Calculations on MgLaB (Cmcm) with r2SCAN meta-GGA yield a reflectance at 450 nm of 53 %, a reflectance at 550 nm of 60 %, a reflectance at 633 nm of 61 % and a reflectance at 650 nm of 62 %.
Calculations on AlB2-type zirconium boride (P6/mmm) with r2SCAN meta-GGA yield a reflectance at 450 nm of 49 %, a reflectance at 550 nm of 53 %, a reflectance at 633 nm of 53 % and a reflectance at 650 nm of 54 %.
Calculations on ScRuRhSi (F-43m) with r2SCAN meta-GGA yield a reflectance at 450 nm of 40 %, a reflectance at 550 nm of 51 %, a reflectance at 633 nm of 51 % and a reflectance at 650 nm of 51 %.
With r2SCAN meta-GGA, we obtain for Ag3Mg2 (I4/mmm) a reflectance at 450 nm of 68 %, a reflectance at 550 nm of 73 %, a reflectance at 633 nm of 82 % and a reflectance at 650 nm of 84 %.
With r2SCAN meta-GGA, we obtain for IrRhSrAs2 (I-4m2) a reflectance at 450 nm of 39 %, a reflectance at 550 nm of 38 %, a reflectance at 633 nm of 43 % and a reflectance at 650 nm of 43 %.
With r2SCAN meta-GGA, we obtain for NiTi2B2 (Cmmm) a reflectance at 450 nm of 50 %, a reflectance at 550 nm of 50 %, a reflectance at 633 nm of 47 % and a reflectance at 650 nm of 46 %.
Calculations on In4NiLa (Cmcm) with r2SCAN meta-GGA yield a reflectance at 450 nm of 58 %, a reflectance at 550 nm of 59 %, a reflectance at 633 nm of 62 % and a reflectance at 650 nm of 62 %.
With r2SCAN meta-GGA, we obtain for NaPd3H2 (Cmmm) a reflectance at 450 nm of 43 %, a reflectance at 550 nm of 50 %, a reflectance at 633 nm of 50 % and a reflectance at 650 nm of 49 %.
With r2SCAN meta-GGA, we obtain for PrAg2Si2 (I4/mmm) a reflectance at 450 nm of 46 %, a reflectance at 550 nm of 45 %, a reflectance at 633 nm of 47 % and a reflectance at 650 nm of 48 %.
With r2SCAN meta-GGA, we obtain for PdCaSi3 (I4mm) a reflectance at 450 nm of 53 %, a reflectance at 550 nm of 46 %, a reflectance at 633 nm of 47 % and a reflectance at 650 nm of 47 %.
Calculations on Sn3InRh4Ca2 (P-4m2) with r2SCAN meta-GGA yield a reflectance at 450 nm of 49 %, a reflectance at 550 nm of 57 %, a reflectance at 633 nm of 62 % and a reflectance at 650 nm of 63 %.
Calculations on Al3CuMg (P21/m) with r2SCAN meta-GGA yield a reflectance at 450 nm of 81 %, a reflectance at 550 nm of 79 %, a reflectance at 633 nm of 79 % and a reflectance at 650 nm of 80 %.
Calculations on In2Pd7Sr3 (R-3m) with r2SCAN meta-GGA yield a reflectance at 450 nm of 51 %, a reflectance at 550 nm of 57 %, a reflectance at 633 nm of 58 % and a reflectance at 650 nm of 58 %.
With r2SCAN meta-GGA, we obtain for CuPSe2 (Pnma) a reflectance at 450 nm of 29 %, a reflectance at 550 nm of 29 %, a reflectance at 633 nm of 33 % and a reflectance at 650 nm of 33 %.
Calculations on Sr2ZnGe3 (Fmmm) with r2SCAN meta-GGA yield a reflectance at 450 nm of 46 %, a reflectance at 550 nm of 38 %, a reflectance at 633 nm of 34 % and a reflectance at 650 nm of 35 %.
Calculations on AgPtSr2 (P4/mmm) with r2SCAN meta-GGA yield a reflectance at 450 nm of 53 %, a reflectance at 550 nm of 55 %, a reflectance at 633 nm of 52 % and a reflectance at 650 nm of 52 %.
With r2SCAN meta-GGA, we obtain for Al5CuPd4 (P4/mmm) a reflectance at 450 nm of 43 %, a reflectance at 550 nm of 37 %, a reflectance at 633 nm of 67 % and a reflectance at 650 nm of 70 %.
Calculations on CuPdY (Cmcm) with r2SCAN meta-GGA yield a reflectance at 450 nm of 47 %, a reflectance at 550 nm of 48 %, a reflectance at 633 nm of 56 % and a reflectance at 650 nm of 57 %.
With r2SCAN meta-GGA, we obtain for Na2CuSe2 (Cmc21) a reflectance at 450 nm of 6 %, a reflectance at 550 nm of 10 %, a reflectance at 633 nm of 15 % and a reflectance at 650 nm of 16 %.
Calculations on IrRuCoTa (Pmmm) with r2SCAN meta-GGA yield a reflectance at 450 nm of 60 %, a reflectance at 550 nm of 59 %, a reflectance at 633 nm of 58 % and a reflectance at 650 nm of 57 %.
Calculations on AuPd5P (P4/mmm) with r2SCAN meta-GGA yield a reflectance at 450 nm of 51 %, a reflectance at 550 nm of 55 %, a reflectance at 633 nm of 58 % and a reflectance at 650 nm of 58 %.
With r²SCAN+rVV10, we obtain for IrLa2Cl (R-3m) a reflectance at 450 nm of 35 %, a reflectance at 550 nm of 20 %, a reflectance at 633 nm of 28 % and a reflectance at 650 nm of 31 %.
With r²SCAN+rVV10, we obtain for Sc2SbTe (P63/mmc) a reflectance at 450 nm of 37 %, a reflectance at 550 nm of 34 %, a reflectance at 633 nm of 34 % and a reflectance at 650 nm of 35 %.
Calculations on ZnIrNiTi (F-43m) with r2SCAN meta-GGA yield a reflectance at 450 nm of 48 %, a reflectance at 550 nm of 48 %, a reflectance at 633 nm of 48 % and a reflectance at 650 nm of 48 %.